DFT results

Compound; Space group; Case; experiment; Functional; Remark; Result
Ag6Te87Se7 glass; -; -; -; r²SCAN+rVV10; a learned potential made the glass; "density 5.946 g/cm³; Young's modulus 21.373 GPa; mean coordination 2.680; mean bond length 2.845 Å; formation energy 0.107 eV/atom"
MgFeCu2; P-1; -; -; r2SCAN meta-GGA; -; "density 6.33 g/cm³; energy above competing phases 59 meV/atom; cohesive energy 3.58 eV/atom; states at Fermi level 0.47 per eV per atom"
PaIr3B2; P6/mmm; -; -; GGA-PBEsol; -; "density 17.28 g/cm³; states at Fermi level 0.54 per eV per atom"
Sr3MgTcO6; R-3c; -; -; r2SCAN meta-GGA; -; "density 5.30 g/cm³; energy above competing phases 26 meV/atom; cohesive energy 5.49 eV/atom"
HgMn6Te7; I-4m2; -; -; r2SCAN meta-GGA; -; "density 5.144 g/cm³; mean distance to the nearest neighbour 2.764 Å; lattice constant a 4.535 Å; lattice constant c 44.69 Å; mean distance from the Mn site to its 4 nearest neighbours 2.762 Å"
Y7O6F9; P2/c; no spin; -; r2SCAN meta-GGA; -; "density 5.09 g/cm³; cohesive energy 6.68 eV/atom"
FePtP6; C2/m; -; -; r2SCAN meta-GGA; -; "density 5.88 g/cm³; energy above competing phases 6 meV/atom; cohesive energy 4.35 eV/atom"
Mg3ZnSe4; Pmn21; -; -; r²SCAN+rVV10; -; "density 3.75 g/cm³; energy above competing phases 25 meV/atom; cohesive energy 3.53 eV/atom"
YSc2AgN; P4/mmm; -; -; r2SCAN meta-GGA; -; density 5.31 g/cm³
Ba3Ti2TaO9; P-3m1; -; -; r²SCAN+U; -; density 6.98 g/cm³
Sr6As3ICl2; C2/m; -; -; r2SCAN meta-GGA; -; "density 3.961 g/cm³; mean distance to the nearest neighbour 3.108 Å; lattice constant a 7.887 Å; lattice constant b 13.66 Å; lattice constant c 7.836 Å; β of the conventional cell 109.6 °"
YAu3P; P4mm; -; -; r2SCAN meta-GGA; -; "density 12.07 g/cm³; mean distance to the nearest neighbour 2.603 Å; lattice constant a 4.028 Å; lattice constant c 6.027 Å; mean distance from the Au site to its first shell of neighbours 2.591 Å"
Rb2ZnCl4; I4/mmm; -; -; r2SCAN meta-GGA; -; "density 3.163 g/cm³; mean distance to the nearest neighbour 2.696 Å; lattice constant a 4.989 Å; lattice constant c 15.95 Å; mean distance from the Zn site to its 6 nearest neighbours 2.472 Å"
Mn3Ge5; P-4n2; -; -; r2SCAN meta-GGA; -; density 7.28 g/cm³
Hf5Ga3; P4/mmm; -; -; r2SCAN meta-GGA; -; "density 11.90 g/cm³; mean distance to the nearest neighbour 2.880 Å; lattice constant a 3.390 Å; lattice constant c 13.37 Å; mean distance from the Ga site to its first shell of neighbours 2.957 Å"
Ni3B; Pnma; -; density 8.19 g/cm³ (X-ray); r2SCAN meta-GGA; -; "density 8.48 g/cm³; energy above competing phases -13 meV/atom; cohesive energy 5.28 eV/atom; states at Fermi level 0.65 per eV per atom"
90.1SiO2–9.9Al2O3 glass (mol%); -; -; -; r²SCAN+rVV10; a learned potential made the glass; density 2.28 g/cm³
amorphous Si54Zr25Al21 oxynitride with 51% N; -; -; -; r²SCAN+rVV10; a learned potential made the glass; density 3.62 g/cm³
PbTb2Te4; Pnma; -; -; r²SCAN+rVV10; -; "density 7.20 g/cm³; energy above competing phases 37 meV/atom"
Sc2GaB2; Pmmm; -; -; r2SCAN meta-GGA; -; "density 4.50 g/cm³; energy above competing phases 30 meV/atom; states at Fermi level 0.31 per eV per atom"
54.5Ta2O5–37.4HfO2–8.1Nb2O5 glass (mol%); -; -; -; r²SCAN+rVV10; a learned potential made the glass; "density 7.451 g/cm³; Young's modulus 91.469 GPa; mean coordination of the cations 5.722; mean bond length 1.988 Å; formation energy -3.133 eV/atom"
Mo5N6; P6_3/mcm; -; -; r2SCAN meta-GGA; -; "density 8.16 g/cm³; energy above competing phases 122 meV/atom; cohesive energy 5.64 eV/atom; states at Fermi level 0.05 per eV per atom"
Ge27Si14Sb11Se48 glass; -; -; -; a learned potential; -; "density 4.250 g/cm³; number density 34.195 atoms/nm³; mean coordination 2.962"
TiTaFe2; Fm-3m; -; -; r2SCAN meta-GGA; -; "density 10.29 g/cm³; energy above competing phases 29 meV/atom; cohesive energy 5.63 eV/atom; states at Fermi level 0.51 per eV per atom"
ZnMn2WO6; R3; -; -; r²SCAN+U+rVV10; -; "density 6.75 g/cm³; energy above competing phases 30 meV/atom"
double perovskite LiLa2ReO6; -; -; -; r2SCAN meta-GGA; -; "density 7.53 g/cm³; energy above competing phases 35 meV/atom; cohesive energy 6.26 eV/atom"
amorphous Al65Ge22P8Si5 oxide; -; -; -; r²SCAN+rVV10; a learned potential made the glass; "density 3.386 g/cm³; Young's modulus 118.825 GPa; mean coordination of the cations 4.532; mean bond length 1.782 Å; formation energy -2.761 eV/atom"
RbPbF3; Amm2; -; -; r²SCAN+rVV10; -; "density 5.68 g/cm³; cohesive energy 4.00 eV/atom"
ScNbO3; P1; -; -; r2SCAN meta-GGA; -; "density 5.33 g/cm³; cohesive energy 7.05 eV/atom"
57HfO2–43TiO2 glass (mol%); -; -; -; r²SCAN+rVV10; a learned potential made the glass; "density 7.205 g/cm³; Young's modulus 129.932 GPa; mean coordination of the cations 6.080; mean bond length 2.042 Å; formation energy -3.538 eV/atom"
NaBiInF6; F-43m; -; -; r2SCAN meta-GGA; -; "density 4.27 g/cm³; energy above competing phases 324 meV/atom; cohesive energy 3.59 eV/atom; states at Fermi level 0.28 per eV per atom"
Y2AgHg; Fm-3m; -; -; r2SCAN meta-GGA; -; "density 8.20 g/cm³; energy above competing phases -1 meV/atom; cohesive energy 3.36 eV/atom; states at Fermi level 0.75 per eV per atom"